half-Heusler LuPtSb (F-43m), temperature: 300, bands: hse06, doping: 19; Boltzmann transport at a constant relaxation time (r²SCAN's bands fitted to HSE06's, with spin-orbit coupling); p-type Seebeck coefficient S (10¹⁹ cm⁻³, 300 K, CRTA): 159 μV/K; hole conductivity effective mass at 300 K and a carrier concentration of 10¹⁹ cm⁻³: 0.21 m_e; hole Fermi-surface complexity factor (carrier density 10¹⁹ cm⁻³, T = 300 K): 1.8; p-type power factor maximised over carrier concentration at 300 K for a 10 fs scattering time: 3.4 μW/(cm K²); maximum p-type power factor along the best axis at 300 K (τ = 10 fs): 3.4 μW/(cm K²); best-to-worst-axis S²σ ratio at 300 K, at the hole concentration that maximizes the best-axis S²σ: 1.0